Computed values

Crystal, Symmetry, Functional, Remark, Result
Fr1 La1 Mn1 Se3, "Cmcm, #63", r2SCAN+rVV10 shifted to the HSE06 gap, -, direct absorption edge (α = 1 μm⁻¹) 3.13 eV; computed offset of the absorption onset above the band gap 0.23 eV; direct absorption edge (α = 10 μm⁻¹) 3.50 eV; direct optical absorption coefficient α at λ = 589 nm 0.00 per μm; ideal PCE at 0.5 μm absorber thickness (direct transitions only) 3.2 %
C24H20Cl2CuN4O4, "P-1, #2", r2SCAN+rVV10 shifted to the HSE06 gap, -, direct absorption edge (α = 1 μm⁻¹) 3.28 eV; computed offset of the absorption onset above the band gap 0.28 eV; direct absorption edge (α = 10 μm⁻¹) 3.83 eV; direct optical absorption coefficient α at λ = 589 nm 0.00 per μm; ideal PCE at 0.5 μm absorber thickness (direct transitions only) 2.6 %
C2H5ClZn, Pbca, r2SCAN+rVV10 shifted to the HSE06 gap, -, direct absorption edge (α = 1 μm⁻¹) 4.87 eV; computed offset of the absorption onset above the band gap 0.09 eV; direct absorption edge (α = 10 μm⁻¹) 5.23 eV; direct optical absorption coefficient α at λ = 589 nm 0.00 per μm; ideal PCE at 0.5 μm absorber thickness (direct transitions only) 0.0 %
H5 N1 O7 Se2 V1, "P21/m, #11", r2SCAN+U shifted to the HSE06 gap, -, direct absorption edge (α = 1 μm⁻¹) 5.06 eV; computed offset of the absorption onset above the band gap 1.51 eV; direct optical absorption coefficient α at λ = 589 nm 0.00 per μm; ideal PCE at 0.5 μm absorber thickness (direct transitions only) 0.1 %
TlCaInCl6, P-31c, r2SCAN+rVV10 shifted to the HSE06 gap, -, direct absorption edge (α = 1 μm⁻¹) 4.31 eV; computed offset of the absorption onset above the band gap 0.11 eV; direct absorption edge (α = 10 μm⁻¹) 4.54 eV; direct optical absorption coefficient α at λ = 589 nm 0.00 per μm; ideal PCE at 0.5 μm absorber thickness (direct transitions only) 0.0 %
LiAlF4, P21/c, r2SCAN shifted to the HSE06 gap, -, direct absorption edge (α = 1 μm⁻¹) 10.27 eV; computed offset of the absorption onset above the band gap 0.07 eV; direct absorption edge (α = 10 μm⁻¹) 11.21 eV; direct optical absorption coefficient α at λ = 589 nm 0.00 per μm; ideal PCE at 0.5 μm absorber thickness (direct transitions only) 0.0 %
CsCo2PaO6, Cmcm, r2SCAN+U shifted to the HSE06 gap, -, direct absorption edge (α = 1 μm⁻¹) 3.53 eV; computed offset of the absorption onset above the band gap 0.09 eV; direct absorption edge (α = 10 μm⁻¹) 3.85 eV; direct optical absorption coefficient α at λ = 589 nm 0.00 per μm; ideal PCE at 0.5 μm absorber thickness (direct transitions only) 1.2 %
Na4ScRh3O8, R-3m, r2SCAN shifted to the HSE06 gap, -, direct absorption edge (α = 1 μm⁻¹) 3.42 eV; computed offset of the absorption onset above the band gap 0.26 eV; direct absorption edge (α = 10 μm⁻¹) 3.74 eV; direct optical absorption coefficient α at λ = 589 nm 0.00 per μm; ideal PCE at 0.5 μm absorber thickness (direct transitions only) 1.7 %
Bi2 O4 Zn1, "C2/m, #12", r2SCAN+rVV10 shifted to the HSE06 gap, -, direct absorption edge (α = 1 μm⁻¹) 3.52 eV; computed offset of the absorption onset above the band gap 0.61 eV; direct absorption edge (α = 10 μm⁻¹) 4.12 eV; direct optical absorption coefficient α at λ = 589 nm 0.00 per μm; ideal PCE at 0.5 μm absorber thickness (direct transitions only) 1.9 %
LiAgTeCl6, P-31c, r2SCAN+rVV10 shifted to the HSE06 gap, -, direct absorption edge (α = 1 μm⁻¹) 3.29 eV; computed offset of the absorption onset above the band gap 0.22 eV; direct absorption edge (α = 10 μm⁻¹) 3.47 eV; direct optical absorption coefficient α at λ = 589 nm 0.00 per μm; ideal PCE at 0.5 μm absorber thickness (direct transitions only) 2.0 %
Cd3 Cl8 Rb2, "C2/m, #12", r2SCAN+rVV10 shifted to the HSE06 gap, -, direct absorption edge (α = 1 μm⁻¹) 5.39 eV; computed offset of the absorption onset above the band gap 0.34 eV; direct absorption edge (α = 10 μm⁻¹) 6.04 eV; direct optical absorption coefficient α at λ = 589 nm 0.00 per μm; ideal PCE at 0.5 μm absorber thickness (direct transitions only) 0.0 %
C10H8Br2Cl2CuN2, "P21/c, #14", r2SCAN+rVV10 shifted to the HSE06 gap, -, direct absorption edge (α = 1 μm⁻¹) 3.86 eV; computed offset of the absorption onset above the band gap 0.59 eV; direct absorption edge (α = 10 μm⁻¹) 4.94 eV; direct optical absorption coefficient α at λ = 589 nm 0.00 per μm; ideal PCE at 0.5 μm absorber thickness (direct transitions only) 0.2 %
C13H16ClN3O2S, "P-1, #2", r2SCAN+rVV10 shifted to the HSE06 gap, -, direct absorption edge (α = 1 μm⁻¹) 4.24 eV; computed offset of the absorption onset above the band gap 0.08 eV; direct absorption edge (α = 10 μm⁻¹) 4.27 eV; direct optical absorption coefficient α at λ = 589 nm 0.00 per μm; ideal PCE at 0.5 μm absorber thickness (direct transitions only) 0.0 %
UO2(OH)2, Pbca, r2SCAN shifted to the HSE06 gap with spin–orbit coupling, -, direct absorption edge (α = 1 μm⁻¹) 4.37 eV; computed offset of the absorption onset above the band gap 0.13 eV; direct absorption edge (α = 10 μm⁻¹) 5.25 eV; direct optical absorption coefficient α at λ = 589 nm 0.00 per μm; ideal PCE at 0.5 μm absorber thickness (direct transitions only) 0.0 %
Au1 Br3 Fr4, "Cmmm, #65", r2SCAN+rVV10 shifted to the HSE06 gap, -, direct absorption edge (α = 1 μm⁻¹) 3.86 eV; computed offset of the absorption onset above the band gap 0.22 eV; direct absorption edge (α = 10 μm⁻¹) 3.99 eV; direct optical absorption coefficient α at λ = 589 nm 0.00 per μm; ideal PCE at 0.5 μm absorber thickness (direct transitions only) 0.1 %
Na1 S7 Si1 Sm3, "P63, #173", r2SCAN shifted to the HSE06 gap, 4f levels left out, direct absorption edge (α = 1 μm⁻¹) 3.44 eV; computed offset of the absorption onset above the band gap 0.53 eV; direct absorption edge (α = 10 μm⁻¹) 3.80 eV; direct optical absorption coefficient α at λ = 589 nm 0.00 per μm; ideal PCE at 0.5 μm absorber thickness (direct transitions only) 2.1 %
C2 Cr1 O6 Rb1, "R-3, #148", r2SCAN+U shifted to the HSE06 gap, -, direct absorption edge (α = 1 μm⁻¹) 4.78 eV; computed offset of the absorption onset above the band gap 0.09 eV; direct absorption edge (α = 10 μm⁻¹) 4.84 eV; direct optical absorption coefficient α at λ = 589 nm 0.00 per μm; ideal PCE at 0.5 μm absorber thickness (direct transitions only) 0.0 %
K2 O6 Rh2 Sn1, "C2/m, #12", r2SCAN shifted to the HSE06 gap, -, direct absorption edge (α = 1 μm⁻¹) 3.85 eV; computed offset of the absorption onset above the band gap 0.13 eV; direct absorption edge (α = 10 μm⁻¹) 4.34 eV; direct optical absorption coefficient α at λ = 589 nm 0.00 per μm; ideal PCE at 0.5 μm absorber thickness (direct transitions only) 0.2 %
Bi1 Ca1 O12 P3 Ti1, "R3c, #161", r2SCAN shifted to the HSE06 gap, -, direct absorption edge (α = 1 μm⁻¹) 2.88 eV; computed offset of the absorption onset above the band gap 0.11 eV; direct absorption edge (α = 10 μm⁻¹) 3.86 eV; direct optical absorption coefficient α at λ = 589 nm 0.00 per μm; ideal PCE at 0.5 μm absorber thickness (direct transitions only) 5.9 %
Cr1 K1 N1 O9 U1, "P21/c, #14", r2SCAN shifted to the HSE06 gap, -, direct absorption edge (α = 1 μm⁻¹) 4.00 eV; computed offset of the absorption onset above the band gap 0.07 eV; direct absorption edge (α = 10 μm⁻¹) 4.08 eV; direct optical absorption coefficient α at λ = 589 nm 0.00 per μm; ideal PCE at 0.5 μm absorber thickness (direct transitions only) 0.0 %
Al1 N3 Sr3, "P21/c, #14", r2SCAN shifted to the HSE06 gap, -, direct absorption edge (α = 1 μm⁻¹) 3.20 eV; computed offset of the absorption onset above the band gap 0.35 eV; direct absorption edge (α = 10 μm⁻¹) 3.48 eV; direct optical absorption coefficient α at λ = 589 nm 0.00 per μm; ideal PCE at 0.5 μm absorber thickness (direct transitions only) 2.5 %
LiCeOS, P4/nmm, r2SCAN shifted to the HSE06 gap, -, direct absorption edge (α = 1 μm⁻¹) 3.15 eV; computed offset of the absorption onset above the band gap 0.25 eV; direct absorption edge (α = 10 μm⁻¹) 5.99 eV; direct optical absorption coefficient α at λ = 589 nm 0.00 per μm; ideal PCE at 0.5 μm absorber thickness (direct transitions only) 3.0 %
C14H12InN5O8, "Aea2, #41", r2SCAN+rVV10 shifted to the HSE06 gap, -, direct absorption edge (α = 1 μm⁻¹) 4.38 eV; computed offset of the absorption onset above the band gap 0.09 eV; direct absorption edge (α = 10 μm⁻¹) 5.33 eV; direct optical absorption coefficient α at λ = 589 nm 0.00 per μm; ideal PCE at 0.5 μm absorber thickness (direct transitions only) 0.0 %
CaBi2O4, C2/m, r2SCAN+rVV10 shifted to the HSE06 gap, -, direct absorption edge (α = 1 μm⁻¹) 3.56 eV; computed offset of the absorption onset above the band gap 0.69 eV; direct absorption edge (α = 10 μm⁻¹) 4.37 eV; direct optical absorption coefficient α at λ = 589 nm 0.00 per μm; ideal PCE at 0.5 μm absorber thickness (direct transitions only) 1.2 %